| formula | space group | method | result |
|---|---|---|---|
| Ca3EuV4O12 | Pm, monoclinic | r2SCAN+U | energy above hull (E_hull) 0.0 meV atom⁻¹; electronic density of states at the Fermi level N(EF) 0.25 per eV per atom; band-structure Sommerfeld coefficient γ_band 11.8 mJ/(mol K²); density ρ 5.07 g/cm^3 |
| ZrMnGa | Imma, orthorhombic | r2SCAN | energy above hull (E_hull) 38 meV atom⁻¹; E_coh 4.36 eV atom⁻¹; electronic density of states at the Fermi level N(EF) 0.66 per eV per atom; band-structure Sommerfeld coefficient γ_band 4.68 mJ/(mol K²); density ρ 7.01 g/cm^3 |
| LaYGa3 | Cmcm, orthorhombic | r2SCAN | energy above hull (E_hull) 5 meV atom⁻¹; E_coh 4.11 eV atom⁻¹; electronic density of states at the Fermi level N(EF) 0.39 per eV per atom; band-structure Sommerfeld coefficient γ_band 4.60 mJ/(mol K²); density ρ 6.06 g/cm^3 |
| Sr6IrIn2 | P2_1/c, monoclinic | r2SCAN | energy above hull (E_hull) 65 meV atom⁻¹; E_coh 2.84 eV atom⁻¹; electronic density of states at the Fermi level N(EF) 0.54 per eV per atom; band-structure Sommerfeld coefficient γ_band 11.52 mJ/(mol K²); density ρ 4.27 g/cm^3; formation energy E_f calculated with spin–orbit coupling (SOC) -0.305 eV atom⁻¹ |
| CuFeAlSe4 | P4_122, tetragonal | r2SCAN | energy above hull (E_hull) 56 meV atom⁻¹; E_coh 3.71 eV atom⁻¹; electronic density of states at the Fermi level N(EF) 0.16 per eV per atom; band-structure Sommerfeld coefficient γ_band 2.66 mJ/(mol K²); density ρ 5.57 g/cm^3 |
| La5Au2Sb | I4/mcm | r2SCAN | energy above hull (E_hull) 36 meV atom⁻¹; E_coh 4.46 eV atom⁻¹; electronic density of states at the Fermi level N(EF) 0.93 per eV per atom; band-structure Sommerfeld coefficient γ_band 17.60 mJ/(mol K²); density ρ 8.12 g/cm^3; formation energy E_f calculated with spin–orbit coupling (SOC) -0.854 eV atom⁻¹ |
| Ca2Rh3IrGa4 | P-4m2, tetragonal | r2SCAN | energy above hull (E_hull) 16 meV atom⁻¹; E_coh 4.63 eV atom⁻¹; electronic density of states at the Fermi level N(EF) 0.33 per eV per atom; band-structure Sommerfeld coefficient γ_band 7.8 mJ/(mol K²); density ρ 7.89 g/cm^3; formation energy E_f calculated with spin–orbit coupling (SOC) -0.727 eV atom⁻¹ |
| Zr2RhGa2 | P4/mbm | r2SCAN | energy above hull (E_hull) 39 meV atom⁻¹; E_coh 5.29 eV atom⁻¹; electronic density of states at the Fermi level N(EF) 0.51 per eV per atom; band-structure Sommerfeld coefficient γ_band 5.95 mJ/(mol K²); density ρ 8.01 g/cm^3 |
| YPt2Zn2 | P21/m | r2SCAN | energy above hull (E_hull) 60 meV atom⁻¹; E_coh 4.53 eV atom⁻¹; electronic density of states at the Fermi level N(EF) 0.39 per eV per atom; band-structure Sommerfeld coefficient γ_band 4.60 mJ/(mol K²); density ρ 11 g/cm^3; formation energy E_f calculated with spin–orbit coupling (SOC) -0.821 eV atom⁻¹ |
| ScCo2B2 | I4/mmm | r2SCAN | energy above hull (E_hull) 0.0 meV atom⁻¹; E_coh 5.73 eV atom⁻¹; electronic density of states at the Fermi level N(EF) 0.36 per eV per atom; band-structure Sommerfeld coefficient γ_band 4.25 mJ/(mol K²); density ρ 6.07 g/cm^3 |
| PuV4N4 | I4/m, tetragonal | r2SCAN | energy above hull (E_hull) 10 meV atom⁻¹; E_coh 5.87 eV atom⁻¹; electronic density of states at the Fermi level N(EF) 0.55 per eV per atom; band-structure Sommerfeld coefficient γ_band 11.61 mJ/(mol K²); density ρ 8.67 g/cm^3; formation energy E_f calculated with spin–orbit coupling (SOC) -1.303 eV atom⁻¹ |
| La2NbIr3Ge4 | P-4m2, tetragonal | r2SCAN | energy above hull (E_hull) 93 meV atom⁻¹; E_coh 5.89 eV atom⁻¹; electronic density of states at the Fermi level N(EF) 0.65 per eV per atom; band-structure Sommerfeld coefficient γ_band 15.3 mJ/(mol K²); density ρ 10.62 g/cm^3; formation energy E_f calculated with spin–orbit coupling (SOC) -0.768 eV atom⁻¹ |
| YScPdAg | F-43m | r2SCAN | energy above hull (E_hull) 57 meV atom⁻¹; E_coh 4.34 eV atom⁻¹; electronic density of states at the Fermi level N(EF) 0.71 per eV per atom; band-structure Sommerfeld coefficient γ_band 6.68 mJ/(mol K²); density ρ 6.96 g/cm^3 |
| SrCa2Ir | Cmcm | r2SCAN | energy above hull (E_hull) 26 meV atom⁻¹; E_coh 3.54 eV atom⁻¹; electronic density of states at the Fermi level N(EF) 0.55 per eV per atom; band-structure Sommerfeld coefficient γ_band 5.20 mJ/(mol K²); density ρ 4.80 g/cm^3; formation energy E_f calculated with spin–orbit coupling (SOC) -0.242 eV atom⁻¹ |
| Hf3Rh5 | Pbam, orthorhombic | r2SCAN | energy above hull (E_hull) 0.0 meV atom⁻¹; E_coh 6.73 eV atom⁻¹; electronic density of states at the Fermi level N(EF) 0.39 per eV per atom; band-structure Sommerfeld coefficient γ_band 7.28 mJ/(mol K²); density ρ 13.53 g/cm^3; formation energy E_f calculated with spin–orbit coupling (SOC) -0.950 eV atom⁻¹ |
| Ta2CTeSe | P3m1, trigonal | r2SCAN+rVV10 | energy above hull (E_hull) 0.0 meV atom⁻¹; E_coh 6.66 eV atom⁻¹; electronic density of states at the Fermi level N(EF) 0.19 per eV per atom; band-structure Sommerfeld coefficient γ_band 2.25 mJ/(mol K²); density ρ 10.48 g/cm^3; formation energy E_f calculated with spin–orbit coupling (SOC) -0.740 eV atom⁻¹ |
| NdZn11 | I4_1/amd, tetragonal | r2SCAN | energy above hull (E_hull) 0.0 meV atom⁻¹; electronic density of states at the Fermi level N(EF) 0.22 per eV per atom; band-structure Sommerfeld coefficient γ_band 6.2 mJ/(mol K²); density ρ 7.72 g/cm^3 |
| SrCu2Sb2O4Se2 | I4/mmm, tetragonal | r2SCAN+rVV10 | energy above hull (E_hull) 105 meV atom⁻¹; E_coh 4.26 eV atom⁻¹; electronic density of states at the Fermi level N(EF) 0.30 per eV per atom; band-structure Sommerfeld coefficient γ_band 7.8 mJ/(mol K²); density ρ 6.09 g/cm^3; formation energy E_f calculated with spin–orbit coupling (SOC) -1.288 eV atom⁻¹ |
| PdAu4Zn | C2/m, monoclinic | r2SCAN | energy above hull (E_hull) 32 meV atom⁻¹; E_coh 3.39 eV atom⁻¹; electronic density of states at the Fermi level N(EF) 0.24 per eV per atom; band-structure Sommerfeld coefficient γ_band 3.42 mJ/(mol K²); density ρ 16.16 g/cm^3; formation energy E_f calculated with spin–orbit coupling (SOC) -0.183 eV atom⁻¹ |
| MgPd7 | Fm-3m, cubic | r2SCAN | energy above hull (E_hull) 0.0 meV atom⁻¹; E_coh 4.06 eV atom⁻¹; electronic density of states at the Fermi level N(EF) 1.52 per eV per atom; band-structure Sommerfeld coefficient γ_band 28.64 mJ/(mol K²); density ρ 10.65 g/cm^3 |
| LaZn4Ga2 | Cmmm, orthorhombic | r2SCAN | energy above hull (E_hull) 57 meV atom⁻¹; E_coh 2.59 eV atom⁻¹; electronic density of states at the Fermi level N(EF) 0.30 per eV per atom; band-structure Sommerfeld coefficient γ_band 4.97 mJ/(mol K²); density ρ 7.12 g/cm^3 |
| SrAuAl6 | P4/mmm, tetragonal | r2SCAN | energy above hull (E_hull) 5 meV atom⁻¹; E_coh 3.69 eV atom⁻¹; electronic density of states at the Fermi level N(EF) 0.21 per eV per atom; band-structure Sommerfeld coefficient γ_band 4.00 mJ/(mol K²); density ρ 4.54 g/cm^3; formation energy E_f calculated with spin–orbit coupling (SOC) -0.356 eV atom⁻¹ |
| Ca4Mg | I4/m, tetragonal | r2SCAN | energy above hull (E_hull) 25 meV atom⁻¹; E_coh 2.02 eV atom⁻¹; electronic density of states at the Fermi level N(EF) 1.02 per eV per atom; band-structure Sommerfeld coefficient γ_band 12.05 mJ/(mol K²); density ρ 1.58 g/cm^3 |
| LaCuSn3 | Cmmm, orthorhombic | r2SCAN | energy above hull (E_hull) 14 meV atom⁻¹; E_coh 3.99 eV atom⁻¹; electronic density of states at the Fermi level N(EF) 0.34 per eV per atom; band-structure Sommerfeld coefficient γ_band 4.05 mJ/(mol K²); density ρ 7.31 g/cm^3; formation energy E_f calculated with spin–orbit coupling (SOC) -0.469 eV atom⁻¹ |
| Y4RuGa12 | Im-3m, cubic | r2SCAN | energy above hull (E_hull) 30 meV atom⁻¹; E_coh 3.96 eV atom⁻¹; electronic density of states at the Fermi level N(EF) 0.43 per eV per atom; band-structure Sommerfeld coefficient γ_band 17.3 mJ/(mol K²); density ρ 6.83 g/cm^3 |
| YAgInSn | Pmmm, orthorhombic | r2SCAN | energy above hull (E_hull) 52 meV atom⁻¹; E_coh 3.63 eV atom⁻¹; electronic density of states at the Fermi level N(EF) 0.31 per eV per atom; band-structure Sommerfeld coefficient γ_band 2.92 mJ/(mol K²); density ρ 7.70 g/cm^3; formation energy E_f calculated with spin–orbit coupling (SOC) -0.464 eV atom⁻¹ |
| SrMg2Cu4 | I4/mcm, tetragonal | r2SCAN | energy above hull (E_hull) 61 meV atom⁻¹; E_coh 3.02 eV atom⁻¹; electronic density of states at the Fermi level N(EF) 0.44 per eV per atom; band-structure Sommerfeld coefficient γ_band 7.28 mJ/(mol K²); density ρ 5.02 g/cm^3 |
| TaNi9Ge2 | P4/mmm, tetragonal | r2SCAN | energy above hull (E_hull) 2 meV atom⁻¹; E_coh 5.07 eV atom⁻¹; electronic density of states at the Fermi level N(EF) 0.31 per eV per atom; band-structure Sommerfeld coefficient γ_band 8.9 mJ/(mol K²); density ρ 10.41 g/cm^3; formation energy E_f calculated with spin–orbit coupling (SOC) -0.277 eV atom⁻¹ |
| YFe4Al | F-43m, cubic | r2SCAN | energy above hull (E_hull) 137 meV atom⁻¹; E_coh 4.42 eV atom⁻¹; electronic density of states at the Fermi level N(EF) 1.06 per eV per atom; band-structure Sommerfeld coefficient γ_band 14.94 mJ/(mol K²); density ρ 6.26 g/cm^3 |
| Pd4Pt2Ga | P1, triclinic | r2SCAN | energy above hull (E_hull) 17 meV atom⁻¹; E_coh 4.66 eV atom⁻¹; electronic density of states at the Fermi level N(EF) 0.99 per eV per atom; band-structure Sommerfeld coefficient γ_band 16.31 mJ/(mol K²); density ρ 14.12 g/cm^3; formation energy E_f calculated with spin–orbit coupling (SOC) -0.285 eV atom⁻¹ |
| LaIr2SnSb | P4/nmm, tetragonal | r2SCAN | energy above hull (E_hull) 0.0 meV atom⁻¹; E_coh 5.53 eV atom⁻¹; electronic density of states at the Fermi level N(EF) 0.49 per eV per atom; band-structure Sommerfeld coefficient γ_band 5.75 mJ/(mol K²); density ρ 11.69 g/cm^3; formation energy E_f calculated with spin–orbit coupling (SOC) -0.721 eV atom⁻¹ |
| Nb2W3B2 | C2/m, monoclinic | r2SCAN | energy above hull (E_hull) 106 meV atom⁻¹; E_coh 7.41 eV atom⁻¹; electronic density of states at the Fermi level N(EF) 0.34 per eV per atom; band-structure Sommerfeld coefficient γ_band 5.60 mJ/(mol K²); density ρ 13.3 g/cm^3; formation energy E_f calculated with spin–orbit coupling (SOC) -0.380 eV atom⁻¹ |